Calculated properties

We ran r²SCAN with HSE06 band edges on an Oᵢ center in La₂Si₂O₇ [P1] (remark: further charges may be stable) and found that its number of unpaired electrons (q = +2) is 0.00, its number of unpaired electrons (q = +1) is 1, its number of unpaired electrons (q = 0) is 0.00 and its number of unpaired electrons (q = -2) is 0.00.

When the (011̄5) surface plane of ScTi₃B₆C [R3m] is calculated with r²SCAN, the surface energy is 3.25 J/m^2.

We ran r²SCAN on K₂Zr₃OF₁₂ [R3̄m] and found that its energy above the ground-state hull is 0.0 meV atom⁻¹, its cohesive energy is 5.68 eV/atom and its density is 4.03 g/cm3.

When Ba2Cu2Cm2Ti2O11 [P4/mmm] is calculated with r²SCAN+U, the Ba 5p PDOS per atom integrated over occupied states is 5.9, the normalized first moment of the occupied Ba 5p projected density of states about the VBM is -11.77 eV, the Cu 3d PDOS per atom integrated over occupied states is 9.2, the normalized first moment of the occupied Cu 3d projected density of states about the VBM is -4.27 eV, the Cm 6d PDOS per atom integrated over occupied states is 1.1 and the centre of the filled Cm 6d band with respect to the valence band maximum is -3.88 eV.

When BaPdRhO₆ [P312] (T = 300 K) is calculated with r²SCAN, the 3rd-order/2nd-order force ratio in percent for thermal displacements with classical statistics is 15, the four-phonon percentage of the total scattering rate of heat-carrying phonons is 8 and the wave-like tunneling share of κL in percent is 3.

We ran AMSET without the carriers' screening of phonons (r²SCAN's bands fitted to HSE06's, with spin-orbit coupling) on BaZnCl₄ [Pnna] and found that its fraction of hole scattering due to polar phonons in the pure crystal at 600 K is 99 %, its p-type power factor anisotropy at 600 K (AMSET, best-axis peak over worst-axis value at the same doping) is 3.2, its p-type PF_max (AMSET, best axis, 600 K) is 0.5 μW/(cm K²), its electrical conductivity σ computed with AMSET for 10¹⁹ cm⁻³ hole doping at 600 K is 0.00 S/cm and its hole mobility at p = 10¹⁹ cm⁻³ and 600 K (AMSET) is 0.0 cm²/Vs.

When Ta₅NbRu₆ [Immm] is calculated with r²SCAN, the interband imaginary permittivity ε″ at 3 eV is 26 and the interband imaginary permittivity ε″ at 5 eV is 16.

We ran r²SCAN on Cu₆AlGe [Pmm2] and found that its optical dielectric constant (real part, 633 nm) is -7.1 and its imaginary part of the dielectric function at 633 nm is 6.7.

When BaNi₃Zn₂ [P6/mmm] is calculated with r²SCAN, the Drude plasma energy ħΩ_p is 4.40 eV, the rms electron group velocity at EF is 5.73 ×10⁵ m/s, the figure of merit ρ0λ is 15.2 ×10⁻¹⁶ Ω m², the smallest intraband plasma frequency is 3.07 eV, the max. plasma freq. is 6.26 eV and the product of resistivity and electron mean free path along the most favourable axis is 8.22 ×10⁻¹⁶ Ω m².

When α-Tl₂TeO₃ is calculated with r²SCAN+rVV10, the energy above the ground-state hull is 0.0 meV atom⁻¹, the cohesive energy is 3.65 eV/atom, the density is 8.27 g/cm3 and the DFT+SOC formation energy is -0.959 eV/atom.

We ran r²SCAN on ZrTi₂As [Cmcm] and found that its average QTAIM atomic volume of Zr is 18.1 Å³, its average QTAIM atomic volume of Ti is 14.8 Å³ and its average QTAIM atomic volume of As is 23.6 Å³.

When LiScOS [P2₁/c] is calculated with r²SCAN, the energy above the ground-state hull is 65 meV atom⁻¹, the cohesive energy is 5.44 eV/atom and the density is 2.79 g/cm3.

When KB5C [P4mm] is calculated with r²SCAN, the shear modulus is 133 GPa and the E-modulus is 310 GPa.

We ran HSE on UTiF₆ [Immm] and found that its calculated bandgap is 1.62 eV.

When CrB-type ThPt is calculated with r²SCAN, the zz component of the Th electric-field-gradient tensor in its principal axis system is -3.90 ×10²¹ V/m², the magnitude of the Th quadrupole coupling constant is 293 MHz and the frequency of the uppermost Th NQR line is 87.9 MHz.

We ran r²SCAN+rVV10 on a Vac_Rh[0] center in CrIr₂Rh [I4̄m2] (supercell of 32 atoms) and found that its electronic DOS in a window of about ±0.4 eV centered on the Fermi energy is 0.960 states/eV per atom, its near-EF spin polarization is 11.92 %, its net spin magnetic moment per cell is 17.24 Bohr magnetons and its maximum spin magnetic moment on a single atom is 2.648 Bohr magnetons.

We ran DD-PBE0 on Ba₂BiAsO₆ [R3̄] (lattice fixed to that of Ba₂BiSbO₆) and found that its calculated bandgap is 2.49 eV.

We ran r²SCAN on Fe₂AlSi [Pm3̄m] and found that its average QTAIM atomic volume of Fe is 13.9 Å³, its average QTAIM atomic volume of Al is 4.5 Å³ and its average QTAIM atomic volume of Si is 10.7 Å³.

When TaFe₆P₄ [P6̄m2] is calculated with r²SCAN, the mean atoms-in-molecules (AIM) charge on Ta is 1.50 e, the mean atoms-in-molecules (AIM) charge on Fe is 0.33 e and the mean atoms-in-molecules (AIM) charge on P is -0.88 e.

We ran TM on Li₃BiO₄ [I4/mmm] and found that its hole eff. mass (directional harmonic avg.) is 1.363 m₀.

We ran HSE on In₂SnTe [I4̄2d] and found that its hole Fermi surface complexity factor (HSE06) is 1.6, its HSE06 hole effective mass along the lightest direction is 0.49 m₀, its maximum effective mass of holes over all directions with the HSE06 hybrid functional is 0.49 m₀, its min[E_VB1(k) − E_VB2(k)] for the top two valence bands near the VBM (HSE06) is 0.00 eV, its assured hole complexity factor calculated with the HSE06 hybrid functional is 1.6 and its assured m*_DOS,h (HSE06) is 0.66 m₀.

When Sr₂ZnN₂ [I4/mmm] is calculated with r²SCAN, the total (electronic + ionic) dielectric constant is 15.4.

When HfZrTiPd4As4 [Pm] is calculated with r²SCAN, the elastic constant C11 is 171 GPa, the elastic constant C12 is 105 GPa, the elastic constant C13 is 95.4 GPa, the elastic constant C22 is 197 GPa, the elastic constant C23 is 117 GPa and the elastic constant C33 is 247 GPa.

When Kr [R-3m] is calculated with HSE06+D3, the calculated bandgap is 8.65 eV. Measurements on Kr (solid, Fm-3m) find a band gap of 11.61 eV.

We ran r²SCAN on Cu8Al2Ge [C2/m] and found that its Drude plasma energy ħΩ_p is 7.02 eV, its rms electron group velocity at EF is 9.46 ×10⁵ m/s, its figure of merit ρ0λ is 9.88 ×10⁻¹⁶ Ω m², its smallest intraband plasma frequency is 6.81 eV, its max. plasma freq. is 7.21 eV and its product of resistivity and electron mean free path along the most favourable axis is 9.59 ×10⁻¹⁶ Ω m².

We ran r²SCAN with HSE06 band edges on a Cr_Cu center in Cu₂HgSiTeS₃ [Cm] and found that its ZPL (h⁺ capture at q = 0) is 0.95 eV, its relaxation energy E_rel (hole capture, initial charge 0) is 0.31 eV, its mean phonon energy of the q → q + 1 hole-capture transition with q = 0 is 19 meV, its classical activation energy for non-radiative capture of a hole by the defect with charge 0 is 0.33 eV, its photoluminescence peak energy for radiative recombination of a valence-band hole with the defect in charge state 0 is 0.64 eV and its emission FWHM at 300 K for hole capture in charge state 0 is 0.30 eV.

When RbPaTiO₅ [C2/c] is calculated with r²SCAN, the energy above the ground-state hull is 35 meV atom⁻¹, the cohesive energy is 6.57 eV/atom, the density is 5.31 g/cm3 and the DFT+SOC formation energy is -3.333 eV/atom.

When La₄CoInSn [Cmcm] is calculated with r²SCAN, the minimum lanthanum–cobalt bond distance d_min is 2.53 angstrom, the minimum lanthanum–tin bond distance d_min is 3.23 angstrom and the minimum lanthanum–indium bond distance d_min is 3.25 angstrom.

When Mg₂Al [Cmcm] is calculated with LDA (VWN) (remark: doubtful), the electronic DOS in a window of about ±0.2 eV centered on the Fermi energy is 0.469 states/eV per atom.

When tetragonal KN₃ is calculated with r²SCAN0, the total (electronic + ionic) dielectric constant is 5.2. In the lab, it shows a static permittivity of 6.9.

When Nb4W3 [R-3m] is calculated with r²SCAN, the elastic constant C11 is 300 GPa, the elastic constant C12 is 190 GPa, the elastic constant C13 is 204 GPa, the elastic constant C33 is 306 GPa, the elastic constant C44 is 77.7 GPa and the elastic constant C14 is -25.6 GPa.

We ran r²SCAN+rVV10 with HSE06 band edges on a Vac_Zn center in ordered Mg₀.₅Zn₀.₅Se [R3m] (growth conditions giving the lowest defect formation energy) and found that its defect formation enthalpy with the Fermi energy at midgap is 1.56 eV.